At the hybrid DFT (HSE06) level, NaCsS [#129] shows a calculated minimum vertical gap between the valence and conduction bands of 3.73 eV and a calculated energy gap including spin-orbit interaction of 3.57 eV.
According to r2SCAN+U, orthorhombic AlFeO3 has an rms displacement of O along the a axis at 298 K of 0.068 Å, a b-axis RMS displacement of O at 298 K of 0.069 Å and an rms displacement of O along c at 298 K of 0.071 Å.
At the DFT (r2SCAN) level, Ti3In2Al [P4/mmm] shows a d ln μ/d ln V of the magnetic moment μ of 2.13 and a bulk modulus of 107 GPa.
At the PET-OMat-S (machine-learned potential) level, VTi2Si2 [#127] shows a formation enthalpy of -0.7 eV atom⁻¹.
According to SevenNet-0 (machine-learned potential), Zn4Hg2Se2TeS3 [C2] (remark: without LO-TO splitting) has a maximum zone-center phonon frequency (no LO-TO splitting) of 251 1/cm.
According to HISS, the (10-11) Sn3Pt2 surface [#167] (11.1 Å film) (remark: doubtful: it includes the strain energy of another functional's geometry) has a specific surface energy of 1.1 J/m².
At the DFT (r2SCAN) level, Bi2VTi4 [#140] shows a worst-axis resistivity scaling figure of merit ρ_0 × λ of 56.6 ×10⁻¹⁶ Ω m².
At the r2SCAN+U level, Ba3MnHf2O9 [P-3m1] shows an rms displacement of Ba along c at 298 K of 0.071 Å, a root mean square atomic displacement (Ba, ⊥ c, 298 K) of 0.070 Å, an rms displacement of Mn along c at 298 K of 0.052 Å, a root mean square atomic displacement (Mn, ⊥ c, 298 K) of 0.051 Å, an rms displacement of Hf along c at 298 K of 0.051 Å and a root mean square atomic displacement (Hf, ⊥ c, 298 K) of 0.052 Å.
According to DFT (r2SCAN), V4O [#129] has a bulk modulus B_0 of 151 GPa.
According to hybrid DFT (HSE06), Ni2Sr3O5 [#71] has a calculated band gap E_g of 2.3 eV.
According to DFT (r2SCAN), Au3Sr5Ba [#10] has a DOS at the Fermi level (SOC included) of 0.59 per eV per atom.
According to r2SCAN with HSE06 band edges, interstitial H (H_i) in Ti3HfO8 [#2] (in the growth that favours it most) has a formation energy in the +1 charge state with the Fermi level at the valence band maximum of -1.78 eV, a formation energy in the 0 charge state with the Fermi level at the valence band maximum of 1.77 eV and a formation energy in the -1 charge state with the Fermi level at the valence band maximum of 5.66 eV.
According to DFT (r2SCAN), AgMg3C4O12 [#5] (at 300 K) has a phonon frequency below which 50% of the heat is carried for a grain size of 100 nm of 99 1/cm and a phonon frequency below which 90% of the heat is carried for a grain size of 100 nm of 250 1/cm.
According to DFT (r2SCAN), Ca3Si2P4 [#14] (at 300 K) has a median phonon MFP for thermal transport of 50 nm, a thermal-conductivity-weighted median phonon group velocity of 3.6 km/s and a median τ_ph (heat carriers) of 13 ps.
At the DFT (r2SCAN) level, Ti6PdN4 [#63] shows an Im ε_inter at ħω = 0.5 eV of 105, an Im ε_inter at ħω = 0.75 eV of 57, an Im ε_inter at ħω = 1 eV of 36, an Im ε_inter at ħω = 1.25 eV of 30, an Im ε_inter at ħω = 1.5 eV of 25 and an Im ε_inter at ħω = 2 eV of 17.
According to r2SCAN+rVV10, Ba2CdNpS5 [Cmc21] has a mean Bader atomic volume of barium of 26.2 Å^3, a mean Bader atomic volume of cadmium of 19.4 Å^3, a mean Bader atomic volume of neptunium of 19.4 Å^3 and a mean Bader atomic volume of sulfur of 29.6 Å^3.
At the MACE-MPA-0+D3(BJ) (machine-learned potential) level, TiPd2O6 [P-31m] (on the lattice of ZrPd2O6) shows a bulk modulus B_0 of 135 GPa.
At the hybrid DFT (HSE06) level, vanadium substituting for Rh in zinc rhodate spinel (remark: further charges may be stable) shows a charge-state transition level (+/0) referenced to the VBM of 0.75 eV and a charge-state transition level (+/0) under the CBM of 2.15 eV.
At the DFT (r2SCAN) level, ZnSr2O3 [#15] shows an explicit (electron-phonon) part of the temperature derivative of the energy gap at room temperature of -0.75 meV/K, a constant-volume zero-point band-gap renormalisation of -420 meV and a constant-volume vibrational band-gap renormalisation at room temperature of -539 meV.
At the DFT (r2SCAN) level, WAgSbO6 [#163] shows a m_h* (ab plane) of 2.1 m0 and a m_h* along c of 1.5 m0.
At the DFT-PBEsol level, Sr2Ba2P2O [#139] shows a minimum optical phonon frequency ω_min at the Γ point (imaginary modes negative) of 46.77 1/cm.
At the DFT (r2SCAN) level, face-centered cubic elemental ruthenium (-0.5% biaxial strain in the (111) plane) shows a near-Fermi-level density of states (DOS, window half-width ≈ 0.2 eV) of 1.024 states/eV per atom, an average electron speed at the Fermi level of 7.151 10⁵ m/s, an E_strained − E_unstrained of 1.527 meV/atom and an average in-plane stress (tensile positive) of -3.762 GPa.
At the r2SCAN+rVV10 level, RaIF [#129] shows a main component V_zz of the EFG tensor at F of -0.97 ×10²¹ V/m² and a F-site field-gradient asymmetry parameter of 0.00.
According to r2SCAN shifted to the HSE06 gap, Ru2MgO6 [#136] has a calculated absorption threshold measured from the band-gap energy of 0.16 eV, a lowest photon energy with direct absorption coefficient α_dir ≥ 10 μm⁻¹ of 1.82 eV, an optical absorption coefficient for vertical transitions at a wavelength of 589 nm of 18 per μm and an ideal solar conversion efficiency of a 0.5 micron thick PV cell without phonon-assisted absorption of 27.6 %.